{"compound": "MgGeIrO6", "space_group": "P-31c, #163", "method": "r²SCAN", "average net Bader charge per Mg atom [e]": 1.78, "average net Bader charge per Ge atom [e]": 2.53, "average net Bader charge per Ir atom [e]": 2.26, "average net Bader charge per O atom [e]": -1.10}
{"compound": "La4SBr5", "space_group": "C2/m", "method": "r²SCAN+rVV10", "average net Bader charge per La atom [e]": 1.45, "average net Bader charge per S atom [e]": -1.89, "average net Bader charge per Br atom [e]": -0.78}
{"compound": "La3ReO6Cl3", "space_group": "P63/m, #176", "method": "r²SCAN", "average net Bader charge per La atom [e]": 2.20, "average net Bader charge per Re atom [e]": 2.75, "average net Bader charge per O atom [e]": -1.19, "average net Bader charge per Cl atom [e]": -0.74}
{"compound": "Ca6Ag2Zn", "space_group": "Fmmm, #69", "method": "r²SCAN", "average net Bader charge per Ca atom [e]": 1.15, "average net Bader charge per Ag atom [e]": -2.33, "average net Bader charge per Zn atom [e]": -2.22}
{"compound": "Dion–Jacobson layered perovskite CsBa2Ta3O10", "method": "r²SCAN", "average net Bader charge per Cs atom [e]": 0.90, "average net Bader charge per Ba atom [e]": 1.59, "average net Bader charge per Ta atom [e]": 2.95, "average net Bader charge per O atom [e]": -1.29}
{"compound": "HfRhAl", "space_group": "Pnma, #62", "method": "r²SCAN", "average net Bader charge per Hf atom [e]": 1.60, "average net Bader charge per Rh atom [e]": -3.10, "average net Bader charge per Al atom [e]": 1.50}
{"compound": "Ti2Ni9Si", "space_group": "P4/mmm", "method": "r²SCAN", "average net Bader charge per Ti atom [e]": 1.46, "average net Bader charge per Ni atom [e]": -0.37, "average net Bader charge per Si atom [e]": 0.41}
{"compound": "C10H16CuIN4S2", "space_group": "C2/c, #15", "method": "r²SCAN+rVV10", "average net Bader charge per N atom [e]": -1.32, "average net Bader charge per H atom [e]": 0.09, "average net Bader charge per Cu atom [e]": 0.42, "average net Bader charge per C atom [e]": 0.43, "average net Bader charge per S atom [e]": -0.11, "average net Bader charge per I atom [e]": -0.61}
{"compound": "AsPS3", "space_group": "Ima2, #46", "method": "r²SCAN+rVV10", "average net Bader charge per As atom [e]": 0.77, "average net Bader charge per P atom [e]": 1.32, "average net Bader charge per S atom [e]": -0.70}
{"compound": "Ba12PdPt5", "space_group": "C2/m, #12", "method": "r²SCAN+rVV10", "average net Bader charge per Ba atom [e]": 0.86, "average net Bader charge per Pd atom [e]": -1.60, "average net Bader charge per Pt atom [e]": -1.75}
{"compound": "MoFeRh14", "space_group": "P4/mmm, #123", "method": "r²SCAN", "average net Bader charge per Mo atom [e]": 1.03, "average net Bader charge per Fe atom [e]": 0.79, "average net Bader charge per Rh atom [e]": -0.13}
{"compound": "NaTl5Cl6", "space_group": "C2/m, #12", "method": "r²SCAN+rVV10", "average net Bader charge per Na atom [e]": 0.89, "average net Bader charge per Tl atom [e]": 0.72, "average net Bader charge per Cl atom [e]": -0.75}